Computed values

DFT (r2SCAN) run on Ag2S2O7 [P-1] finished: mean Bader charge (Ag) = 0.81 e, mean Bader charge (S) = 3.95 e, mean Bader charge (O) = -1.36 e
DFT (r2SCAN) run on monoclinic Ga7BN8 [Cm] finished: elastic constant (C44) = 123 GPa, elastic constant (C55) = 107 GPa, elastic constant (C66) = 105 GPa, elastic constant (C15) = 2.2 GPa, elastic constant (C25) = 7.1 GPa, elastic constant (C35) = -2.3 GPa
DD-RSH-CAM with spin-orbit coupling run on rhombohedral BTO finished: calculated excess of the least direct gap over the band gap by DD-RSH-CAM = 0.33 eV
r2SCAN+rVV10 run on tetragonal BiCa2Sr2SbO [I4mm] finished: rms displacement along one axis at 0 K (Sr) = 0.045 Å, rms displacement along one axis at 0 K (Ca) = 0.050 Å, rms displacement along one axis at 0 K (Bi) = 0.034 Å, rms displacement along one axis at 0 K (Sb) = 0.039 Å, rms displacement along one axis at 0 K (O) = 0.065 Å
hybrid DFT (HSE06) run on tetragonal arsenic pentachloride [P4/nmm] finished: calculated least direct gap = 2.60 eV
r2SCAN+rVV10 run on triclinic In2ZnTe3Se [P1], hole self-trapping (remark: no self-trapped carrier was found) finished: trapping energy = 0.00 eV
DFT (r2SCAN) run on orthorhombic AgMg [Pnma] finished: wavelength (dip in reflectance) = 520 nm, reflectance (dip in reflectance) = 63 %
DFT (r2SCAN) run on rhombohedral Tm4Ba3O9 [R32] finished: shear modulus = 58.2 GPa, Young's modulus = 150 GPa, Poisson ratio = 0.29, density = 7.85 g/cm³, hydrostatic bulk modulus = 118 GPa, universal anisotropy index = 0.35
DFT (r2SCAN) run on rock-salt RbI [Fm-3m] finished: isotropic shear modulus = 5.53 GPa, isotropic Young's modulus = 14.2 GPa, isotropic Poisson's ratio = 0.285, elastic constant C11 = 27.6 GPa, elastic constant C12 = 2.8 GPa, elastic constant C13 = 2.8 GPa; vs measured: shear modulus 4.9 GPa (polycrystal, 298 K), Young's modulus 13 GPa (polycrystal, 298 K), Poisson's ratio 0.303 (rock salt, 298 K, Hill average of measured single-crystal constants, ultrasonic pulse), C11 25.6 GPa (single crystal, 298 K, adiabatic), C12 3.7 GPa (295 K)
DFT (r2SCAN) run on tetragonal Sn6CuSr [P4/mmm] finished: states at Fermi level with spin-orbit coupling = 0.45 per eV per atom
r2SCAN with HSE06 band edges run on CaSc2TiO6 [R3], Nb on Ti's site (remark: further charges may be stable) finished: emission width at 300 K (hole capture at charge 0) = 0.66 eV
hybrid DFT (HSE06) run on tetragonal SnHgRb2Te4 [I-42m] finished: calculated least direct gap = 1.58 eV, calculated band gap with spin-orbit coupling = 0.99 eV, calculated least direct gap with spin-orbit coupling = 1.50 eV
DFT (r2SCAN) run on DyTiO3Cl [C2/m] finished: electrons per atom (filled shells, Cl 3p) = 5.5, band centre from the valence band top (filled shells, Cl 3p) = -1.61 eV
DFT (r2SCAN) run on Mn5Si3-type Zr5Si3, Sb at infinite dilution (remark: it replaces Si; with a chemical potential of -1.84 eV for the replaced atom) finished: heat of solution from its element = -1.50 eV
r2SCAN + SOC run on orthorhombic Ag3PTe4 [Pmn21], CB electrons (remark: The undoped crystal's own electrons and holes change the coefficient by 10 μV/K or more up to 10¹⁸ per cm³ at 300 K, up to 10¹⁹ at 600 K and up to 10²⁰ at 900 K, and the second set's often at heavier doping and lower temperature too. Those values, of which some even have their sign reversed, hang on the gap, and on giving electrons and holes the same relaxation time. r2SCAN usually makes a gap too narrow. HSE06 gives these bands a gap of 0.52 eV) finished: Seebeck coefficient at 300 K (doping 1e+19 per cm³) = -163 μV/K, Seebeck coefficient at 300 K (doping 1e+20 per cm³) = -114 μV/K, Seebeck coefficient at 300 K (doping 1e+21 per cm³) = -41 μV/K
r2SCAN+rVV10 run on monoclinic SnHfSe4 [C2/m] finished: interband ε2 (0.5 eV) = 0.31, interband ε2 (0.75 eV) = 0.79, interband ε2 (1 eV) = 4.3, interband ε2 (1.25 eV) = 3.7, interband ε2 (1.5 eV) = 3.6, interband ε2 (2 eV) = 8.6
r2SCAN+rVV10 run on hexagonal Tc(0001)/rhombohedral AgScO2(01-12) interface finished: shortest distance across = 2.09 Å, interface dipole = 1.16 eV
PET-MAD-S 1.6+D3(BJ) (machine-learned potential) run on orthorhombic Zn3CdSe3Te [Ima2] finished: formation energy = -0.73 eV per atom
r2SCAN+rVV10 run on bct In(110)/cubic LaSe(100) interface finished: work of separation = 1.21 J/m², shortest distance across = 3.39 Å, contact potential = 1.80 eV
hybrid DFT (HSE06) run on monoclinic In2ZnCl8 [C2/m] finished: calculated band gap = 4.27 eV
DFT (r2SCAN) run on tetragonal ZnNi2Ti [P4/mmm] finished: mean Bader basin volume (Ti) = 9.4 Å³, mean Bader basin volume (Ni) = 14.2 Å³, mean Bader basin volume (Zn) = 12.3 Å³
DFT (r2SCAN) run on monoclinic NpCa2O5 [C2/c] finished: electron effective mass = 4.80 electron masses
SevenNet-0+D3(BJ) (machine-learned potential) run on monoclinic HfBaN2O8 [C2/m] finished: formation energy = -1.48 eV per atom
DFT (r2SCAN) run on tetragonal RhRu3La2Si4 [P-4m2], 99Ru Mössbauer spectrum finished: mean isomer shift against Ru metal = -0.29 mm/s
r2SCAN + SOC run on monoclinic Nb2Ba2O7 [C2/m], CB electrons finished: highest power factor over relaxation time (300 K) = 9.5 ×10¹⁰ W/(m K² s), highest power factor over relaxation time (600 K) = 17 ×10¹⁰ W/(m K² s), highest power factor over relaxation time (900 K) = 23 ×10¹⁰ W/(m K² s)
RPBE run on trigonal Cu11As(0001) slab [P-3m1] (remark: relaxed again to a volume 8% larger than its try's) finished: adsorption energy of H by RPBE = -0.08 eV, adsorption energy of CH3 by RPBE = 1.27 eV, adsorption energy of H less that of CH3 by RPBE = -1.35 eV
r2SCAN+rVV10 run on monoclinic Au2Ag6Te3S [C2] finished: formation energy = -0.08 eV per atom
DFT (r2SCAN) run on monoclinic Ir2Ba3Si4 [C2/m] finished: unscreened plasma energy of free electrons = 2.69 eV, least unscreened plasma energy over polarisations = 1.68 eV, lowest plasmon = 12.30 eV, sunlight absorbed by an opaque piece = 54 %, daylight through a 10 nm film = 50 %, width of hyperbolic range = 0.00 eV
r2SCAN+rVV10 run on orthorhombic LiKI2 [Cmcm] finished: electron effective mass = 0.34 electron masses
DFT (r2SCAN) run on tetragonal Fe2Ag2Sr3O5Se2 [I4/mmm] finished: rms displacement at 298 K (Ag, c) = 0.153 Å, rms displacement at 298 K (Ag, perpendicular to c) = 0.157 Å, rms displacement at 298 K (Sr, c) = 0.102 Å, rms displacement at 298 K (Sr, perpendicular to c) = 0.092 Å, rms displacement at 298 K (Fe, c) = 0.071 Å, rms displacement at 298 K (Fe, perpendicular to c) = 0.075 Å
hybrid DFT (HSE06) run on tungstenite (tungsten disulphide) [P63/mmc], substitutional Ge on the S site finished: transition level above valence band (-1/-2) = 1.14 eV, transition level below conduction band (-1/-2) = 0.44 eV
hybrid DFT (HSE06) run on monoclinic GeBr2F10(011) slab [P21/c], terminated by F (out of 3 F) over F, Br, F, F, 2 F (out of 3 F) and BrF, from the bulk band edges finished: surface electron affinity = 4.65 eV